Calculated properties

Within r2SCAN+rVV10, LaZnSbO (space group P4/nmm) is found to have a cell volume V of 168.9 Å³ and a number of atoms in the cell of 8. Within DFT-r2SCAN, PdSnTe (space group Pbca) is found to have a cell volume V of 575.5 Å³ and a number of formula units Z of 8. zinc-blende CdS was studied in PET-MAD-S 1.6 (machine-learned potential), where its cell volume V (Z = 4) equals 203.0 Å³. Within r2SCAN+rVV10, SnGeP2Se6 (space group P1) is found to have a cell volume V (20 atoms) of 517.8 Å³ and a volume per atom of 25.89 Å³. HfMnGa$_{2}$ (space group Cmmm) was studied in PET-OMat-S (machine-learned potential), where its cell volume V equals 261.7 Å³, its number of atoms in the cell equals 16 and its volume per atom equals 16.36 Å³. Within r2SCAN+rVV10, xilingolite (Pb$_{3}$Bi$_{2}$S$_{6}$) is found to have a cell volume V (Z = 4) of 1154 Å³. Within DFT-r2SCAN, TaRuAgNi (space group Pmmm) is found to have a cell volume V (4 atoms) of 57.57 Å³. Within DFT-r2SCAN, Sr$_{2}$Pd$_{5}$Sb$_{3}$ (space group Ibam) is found to have a cell volume V of 898.8 Å³ and a number of formula units Z of 4. VW$_{2}$Al (space group Ama2) was studied in DFT-r2SCAN, where its cell volume V equals 236.2 Å³, its number of formula units Z equals 4 and its volume per atom equals 14.76 Å³. B2 CoTi (space group Pm-3m) was studied in revPBE, where its cell volume V (2 atoms) equals 27.13 Å³. Within DFT-r2SCAN, CuIn2WO4 (space group R3) is found to have a cell volume V (hexagonal axes, 216 atoms) of 3089 Å³. Ta$_{15}$Al (space group Pm$\bar{3}$m) was studied in DFT-r2SCAN, where its cell volume V (Z = 1) equals 287.0 Å³ and its volume per atom equals 17.94 Å³. Sr$_{2}$LaIn (space group Fm$\bar{3}$m) was studied in RPBE, where its cell volume V equals 643.3 Å³, its number of formula units Z equals 4 and its volume per atom equals 40.21 Å³. ordered PbSe$_{0.6}$Te$_{0.4}$ (space group C2/m) was studied in PET-OMat-S (machine-learned potential), where its cell volume V (20 atoms) equals 642.1 Å³. Within DFT-r2SCAN, RbAuO2 (space group Cmcm) is found to have a cell volume V of 355.8 Å³ and a number of formula units Z of 4. Within DFT-r2SCAN, BaAgSn (space group P4/nmm) is found to have a cell volume V of 190.6 Å³ and a number of atoms in the cell of 6. Within WC, NaGeO6I (space group P312) is found to have a cell volume V (9 atoms) of 119.3 Å³ and a volume per atom of 13.25 Å³. Within DFT-PBEsol, Ta2TiVC4 (space group C2/m) is found to have a cell volume V (Z = 2) of 163.4 Å³. NaCu$_{2}$O$_{4}$ (space group P2/c) was studied in DFT-r2SCAN, where its cell volume V (Z = 2) equals 166.3 Å³ and its volume per atom equals 11.88 Å³. Within WC, rock-salt SiC (space group Fm$\bar{3}$m) is found to have a cell volume V (Z = 4) of 66.81 Å³ and a volume per atom of 8.351 Å³. Within r2SCAN+U, BaTb2NiO5 (space group Immm) is found to have a cell volume V of 248.8 Å³ and a number of atoms in the cell of 18. Within DFT-PBE, LiMg$_{2}$Pt (space group Fm$\bar{3}$m) is found to have a cell volume V of 267.7 Å³, a number of formula units Z of 4 and a volume per atom of 16.73 Å³. Mn$_{5}$VO$_{8}$ (space group C2/m) was studied in r2SCAN+U, where its cell volume V (Z = 2) equals 314.4 Å³. V$_{64}$CuAl$_{31}$C$_{32}$ (space group P$\bar{6}$m2) was studied in DFT-r2SCAN, where its cell volume V equals 1512 Å³, its number of formula units Z equals 1 and its volume per atom equals 11.81 Å³. Within optB86b-vdW, Ba$_{2}$La$_{2}$As$_{3}$ (space group R$\bar{3}$m) is found to have a cell volume V (hexagonal axes) of 779.7 Å³ and a number of atoms in the cell of 21. TaGe (space group F$\bar{4}$3m) was studied in WC, where its cell volume V equals 193.7 Å³, its number of atoms in the cell equals 8 and its volume per atom equals 24.22 Å³. Sr$_{3}$ONF (space group P2$_{1}$/m) was studied in DFT-HSE06, where its cell volume V equals 439.0 Å³, its number of atoms in the cell equals 24 and its volume per atom equals 18.29 Å³. MgAu$_{2}$SiSe$_{4}$ (space group I$\bar{4}$2m) was studied in SCAN, where its cell volume V (16 atoms) equals 388.0 Å³ and its volume per atom equals 24.25 Å³. Within EAM (force field), Ta2Pt4Ni3 (space group C2/m) is found to have a cell volume V of 252.5 Å³ and a number of formula units Z of 2. LiBa$_{2}$CuP$_{2}$ (space group P$\bar{6}$m2) was studied in DFT-PBEsol, where its cell volume V (Z = 1) equals 141.6 Å³. Within DFT-r2SCAN, Tl$_{2}$PdF$_{4}$ (space group P4/mmm) is found to have a cell volume V (7 atoms) of 144.1 Å³. Within DFT-r2SCAN, Y$_{8}$As$_{4}$S$_{3}$ (space group C2/m) is found to have a cell volume V of 728.7 Å³ and a number of atoms in the cell of 30.